Calculated properties

DFT (PBE) predicts that tantalum arsenide (TaAs) (space group Fm$\bar{3}$m, cubic) has a unit-cell volume of 146.4 Å³ and a number of formula units Z of 4.

DFT (r2SCAN) predicts that MgPd$_{6}$O$_{8}$ (space group Fm$\bar{3}$m, cubic) has a unit-cell volume of 838.2 Å³ and a number of atoms in the cell of 60.

hybrid DFT (HSE06) predicts that KNaTa2O6 (space group Fm-3m) has a unit-cell volume of 498.7 Å³, a number of formula units Z of 4 and a volume per atom of 12.47 Å³.

SevenNet-0 (machine-learned potential) predicts that NaHMn2O5 (space group Cm) (remark: not the ground state) has a unit-cell volume (18 atoms) of 209.6 Å³ and a volume per atom of 11.65 Å³.

r2SCAN+U predicts that Fe$_{3}$(O$_{2}$)$_{4}$(PO$_{4}$)$_{2}$ (space group C2/m, monoclinic) has a unit-cell volume (42 atoms) of 501.1 Å³.

DFT (PBEsol) predicts that Sc$_{2}$GaN$_{3}$ (space group P$\bar{3}$m1, trigonal) has a unit-cell volume of 63.31 Å³ and a number of formula units Z of 1.

DFT (PBEsol) predicts that ordered Si$_{0.5}$Ge$_{0.5}$ (space group I$\bar{4}$m2, tetragonal) has a unit-cell volume of 66.76 Å³ and a number of atoms in the cell of 4.

DFT (PBE) predicts that CdZnO2 (space group Pmn21) has a unit-cell volume (8 atoms) of 114.6 Å³.

DFT (r2SCAN) predicts that Ca$_{2}$In$_{3}$Ge$_{2}$ (space group Cmmm, orthorhombic) has a unit-cell volume (Z = 2) of 354.5 Å³.

r2SCAN+rVV10 gives thallium(I) sulfide (Tl$_{2}$S) (space group P$\bar{3}$m1, trigonal) a unit-cell volume (3 atoms) of 90.00 Å³.

DFT (r2SCAN) predicts that TlCu$_{2}$Te$_{2}$ (space group P$\bar{3}$m1, trigonal) has a unit-cell volume (5 atoms) of 129.1 Å³.

r2SCAN+D4 predicts that NiAs-type manganese arsenide has a unit-cell volume of 68.40 Å³ and a number of atoms in the cell of 4.